Computed values

According to r2SCAN meta-GGA, Mg₆ZnIn₂ (P6̄2m, No. 189) has a plasma frequency of 5.93 eV, a rms Fermi velocity of 8.38 ×10⁵ m/s, a resistivity times mean free path of 12.7 ×10⁻¹⁶ Ω m², a lowest plasma frequency of 5.02 eV, a highest plasma frequency of 7.44 eV and a resistivity times mean free path along best axis of 9.43 ×10⁻¹⁶ Ω m².
According to r2SCAN meta-GGA, VNi₉Ga₂ (P4/mmm, No. 123) has an electrons per atom (filled shells, V 3d) of 3.9, a band centre from the Fermi level (filled shells, V 3d) of -2.87 eV, an electrons per atom (filled shells, Ni 3d) of 8.8, a band centre from the Fermi level (filled shells, Ni 3d) of -2.07 eV, an electrons per atom (filled shells, Ga 4s) of 1.3 and a band centre from the Fermi level (filled shells, Ga 4s) of -7.53 eV.
According to MACE-MPA-0 (machine-learned potential), MnFeGe (Pmmn) (at 6 GPa) has a volume of 12.8 Å³/atom.
At the r2SCAN+rVV10 level, C₁₀H₁₀Cl₄CuN₂S (P1̄, No. 2) shows an electron density of states mass of 15 m_e, an effective density of conduction states at 300 K of 1.5e+21 per cm³, a distance to the next conduction band of its spin of 0.90 eV, a hole mass of 42 m_e, a hole density of states mass of 14 m_e and an effective density of valence states at 300 K of 1.3e+21 per cm³.
According to r2SCAN+rVV10, C12H4F4I2N2 (P-1) has a hole mass (along a) of 2.9 m_e and a hole mass (at 2° from the normal to the ac plane) of 7.1 m_e.
At the r2SCAN meta-GGA level, KNa₂BN₂ (I4/mmm, No. 139) shows an electron Frohlich coupling of 2.87, an electron polaron binding of 113 meV, an electron polaron mass of 0.80 m_e, a hole Frohlich coupling of 7.19 and a mean longitudinal polar phonon of 38 meV.
According to PET-OMat-S (machine-learned potential), MnFe₄Co₁₅ (P4/mmm, No. 123) has an elastic constant C44 of 120.8 GPa, a Poisson's ratio (Hill average) of 0.270, a longitudinal speed of sound in a polycrystal of 5.317 km/s, a transverse speed of sound in a polycrystal of 2.985 km/s and an elastic Debye temperature of 444.2 K.
At the HSE06 hybrid DFT level, LaH₂I (P3̄m1, No. 164) shows a calculated least direct gap of 3.43 eV, a calculated band gap with spin-orbit coupling of 2.89 eV and a calculated least direct gap with spin-orbit coupling of 3.39 eV.
At the r2SCAN meta-GGA level, CaAg₄P₂ (Cmmm, No. 65) (at p = 5 GPa) shows a density of states within about 0.2 eV of the Fermi level of 0.231 states/eV per atom.
At the r2SCAN+rVV10 level, KLaSnSe₄ (P2₁, No. 4) shows a nearest neighbours (Sn–Se) of 2.48 Å, a nearest neighbours (La–Se) of 3.05 Å and a nearest neighbours (K–Se) of 3.29 Å.
According to HSE06 hybrid DFT, Ca₃Ir₂As₄ (C2/m, No. 12) has a calculated band gap with spin-orbit coupling of 0.00 eV.
According to AMSET without the carriers' screening of phonons (r2SCAN's bands fitted to HSE06's, with spin-orbit coupling), CsPbSb (P3m1, No. 156) (temperature: 600, bands: hse06, carriers: holes, doping: 19) has a Seebeck coefficient with 10¹⁹ holes per cm³ at 600 K by AMSET of 231 μV/K.